DFT (r2SCAN) run on Y3WO6(BO3) [P63] finished: energy of formation = -3.33 eV/atom
DFT (r2SCAN) run on Ca6Au2Ga [Fmmm] finished: energy of formation = -0.52 eV/atom
r2SCAN+rVV10 run on K3TlCe2S6 [C2/m] finished: energy of formation = -1.67 eV/atom
DFT (r2SCAN) run on Hf2Mn [P-3m1] finished: energy of formation = 0.09 eV/atom
DFT (PBEsol) run on Be4Te3Se [Amm2] finished: energy of formation = -0.37 eV/atom
DFT (r2SCAN) run on CaZnGe2N4 [I-4] finished: energy of formation = -0.49 eV/atom
r2SCAN+rVV10 run on chalcopyrite lithium indium ditelluride, no spin finished: energy of formation = -0.75 eV/atom
r2SCAN+rVV10 run on C2H9AsN4O4S [P-1] finished: energy of formation = -0.60 eV/atom
DFT (r2SCAN) run on AgZnCo4Se8 [F-43m] finished: energy of formation = -0.37 eV/atom
r2SCAN+U run on FeB2O4 [P-1] finished: energy of formation = -2.33 eV/atom
DFT (r2SCAN) run on KGe3TaO9 [P-6c2] finished: energy of formation = -2.21 eV/atom
DFT (LDA) run on Mo2InGaO8 [Imm2] (remark: doubtful: it includes the strain energy of another functional's geometry) finished: energy of formation = -2.14 eV/atom
RPA@r2SCAN run on ScGe2SbSe5 [Cm] finished: energy of formation = -0.61 eV/atom
DFT (LDA) run on Ta2NbSnS8 [Pmm2] (remark: doubtful: it includes the strain energy of another functional's geometry) finished: energy of formation = -0.89 eV/atom
rev-vdW-DF2 run on Hf3SSe3Te2 [P3m1] finished: energy of formation = -1.22 eV/atom
BLYP run on fluorite cadmium(II) fluoride finished: energy of formation = -2.24 eV/atom; vs expt.: formation enthalpy -700.4 kJ/mol (298 K, fluorine bomb calorimetry)
hybrid DFT (HSE06) run on Bi4Ta2O11 [P-1] finished: energy of formation = -1.93 eV/atom
DFT (r2SCAN) run on Zr2TiNi4P4 [Pm] finished: energy of formation = -1.04 eV/atom
DFT (r2SCAN) run on Hf2TiV6Mn3 [Immm] finished: energy of formation = 0.01 eV/atom
hybrid DFT (HSE06) run on brizziite (sodium metaantimonate) finished: energy of formation = -1.64 eV/atom
DFT (r2SCAN) run on SrCd3(CO3)4 [R32] finished: energy of formation = -1.72 eV/atom
PBEsol+D3 run on Rb2CaMgSb2 [P-4m2] (remark: doubtful: it includes the strain energy of another functional's geometry) finished: energy of formation = -0.79 eV/atom
r2SCAN+rVV10 run on Na3CeAc2Se6 [C2/m] finished: energy of formation = -1.98 eV/atom
r2SCAN+rVV10 run on Ta6CN2 [P312] finished: energy of formation = -0.97 eV/atom